Within r²SCAN, SiTe3 (space group P4_1) is found to have a volume of 35 Å³ per atom. Within HSE, Tl2CdSnSe4 (space group I-42m) is found to have a volume of 29 Å³ per atom.